According to r2SCAN+U, Br2Cu3F6Ti (#12) has a convex hull distance ΔE_hull of 53 meV/atom, a total density of states (TDOS) at E_F of 0.30 per eV per atom, a band value of the electronic specific heat coefficient of 8.4 mJ/(mol K²) and a ρ of 3.87 g/cc.
At the r²SCAN level, CuGaPt2 (#65) shows a convex hull distance ΔE_hull of 42 meV/atom, an atomization energy per atom of 5.00 eV per atom, a total density of states (TDOS) at E_F of 0.29 per eV per atom, a band value of the electronic specific heat coefficient of 2.76 mJ/(mol K²), a ρ of 15.54 g/cc and a ΔH_f (incl. SOC) of -0.449 eV per atom.
At the r2SCAN, harmonic, at constant volume level, perovskite potassium zinc fluoride (KZnF3) (element: F) shows a C_v (r2SCAN, harmonic, T = 298 K) of 112.0 J/(mol K).
According to r2SCAN+rVV10, amorphous Si at 2.262 g/cm³ (remark: a learned potential made the glass) has a lattice vibrational entropy at 300 K of 2.49 k_B per atom and a zero-point energy (ZPE) of 58.1 meV/atom.
At the r²SCAN level, BaIrP2Rh (#119) shows a convex hull distance ΔE_hull of 5 meV/atom, an atomization energy per atom of 5.32 eV per atom, a total density of states (TDOS) at E_F of 0.49 per eV per atom, a band value of the electronic specific heat coefficient of 5.80 mJ/(mol K²), a ρ of 8.25 g/cc and a ΔH_f (incl. SOC) of -1.041 eV per atom.
According to PBEsol+DMFT, HfMo2N2V (#38) (using the TiVMo2N2 cell parameters) has a Sommerfeld parameter γ of 9.528 mJ/(mol K²).
According to r2SCAN+rVV10, CoSb2Y5 (#62) has a convex hull distance ΔE_hull of 0.0 meV/atom, an atomization energy per atom of 4.83 eV per atom, a total density of states (TDOS) at E_F of 0.47 per eV per atom, a band value of the electronic specific heat coefficient of 8.80 mJ/(mol K²) and a ρ of 5.89 g/cc.
At the PBEsol+DMFT level, V5S4 (I4/m) shows a Sommerfeld parameter γ of 18.972 mJ/(mol K²).
According to r2SCAN+rVV10, amorphous silicon-carbon (11 at.% Si and 89 at.% C, ρ = 3.146 g/cm³) (remark: a learned potential made the glass) has a lattice vibrational entropy at 300 K of 0.634 k_B per atom and a zero-point energy (ZPE) of 153 meV/atom.
At the r²SCAN level, GaPRu2 (#123) shows a convex hull distance ΔE_hull of 117 meV/atom, an atomization energy per atom of 5.10 eV per atom, a total density of states (TDOS) at E_F of 0.19 per eV per atom, a band value of the electronic specific heat coefficient of 1.84 mJ/(mol K²) and a ρ of 9.76 g/cc.
According to r²SCAN, Pr5Mg41 (I4/m) has a convex hull distance ΔE_hull of 0.0 meV/atom, a total density of states (TDOS) at E_F of 0.31 per eV per atom, a band value of the electronic specific heat coefficient of 34.0 mJ/(mol K²) and a ρ of 2.52 g/cc.
At the r2SCAN+rVV10 level, amorphous AlScOx (Al:Sc = 50:50) (remark: a learned potential made the glass) shows a lattice vibrational entropy at 300 K of 1.84 k_B per atom and a zero-point energy (ZPE) of 80.2 meV/atom.